Calculations on trigonal Sc₂WO₆ [P321] with DFT-HSE06 yield a net magnetic moment μ of 0.00 μB/atom. Calculations on trigonal Sc₂MnRu₂Sn [P3̄m1] with r²SCAN+rVV10 yield a net magnetic moment μ of 0.49 μB/atom. With r²SCAN+rVV10, we obtain for monoclinic Mn₄P₃ [C2/m] (external pressure of 12 GPa) a net magnetic moment μ of 1.26 μB/atom. With DFT-PBEsol, we obtain for Ni3In [P63/mmc] (-1.6% uniaxial strain along [0001]) a net magnetic moment μ of 0.12 μB/atom. With DFT-r2SCAN, we obtain for orthorhombic Pt₃Ge₂ [Pnma] a net magnetic moment μ of 0.00 μB/atom. With r²SCAN+rVV10, we obtain for orthorhombic PbTiO₄ [Pca2₁] a net magnetic moment μ of 0.00 μB/atom. With DFT-r2SCAN, we obtain for rhombohedral VFeF₆ [R3̄] (+1% equibiaxial strain in (0001)) a net magnetic moment μ of 0.38 μB/atom. Calculations on tetragonal SrNiIrGe₂ [I4̄m2] with DFT-r2SCAN yield a net magnetic moment μ of 0.00 μB/atom. With DFT-r2SCAN, we obtain for tetragonal Fe₂Ni₉Au [P4/mmm] a net magnetic moment μ of 1.04 μB/atom. With DFT-PBEsol, we obtain for MgTaCo4Ga2 [P4/mmm] (+1.5% uniaxial strain along [110]) a net magnetic moment μ of 0.12 μB/atom. Calculations on orthorhombic CoMnO₂F₂ [Cmmm] with rVV10 (remark: not the ground state) yield a net magnetic moment μ of 0.96 μB/atom. With DFT-r2SCAN, we obtain for tetragonal Nb₅Mo₄Cr [P4/mmm] a net magnetic moment μ of 0.00 μB/atom. With DFT-r2SCAN, we obtain for tetragonal BaGd₂PdO₅ [P4/mbm] a net magnetic moment μ of 0.00 μB/atom. With HSE06+D3, we obtain for monoclinic Cu₂CdSiTe₂S₂ [C2] a net magnetic moment μ of 0.00 μB/atom. Calculations on orthorhombic Rh₂Ni₃ [Immm] (-1% equibiaxial strain in (100)) with HSE03 yield a net magnetic moment μ of 1.05 μB/atom. With r²SCAN+rVV10, we obtain for K2Ce2HfS6 [C2/m] a net magnetic moment μ of 0.18 μB/atom.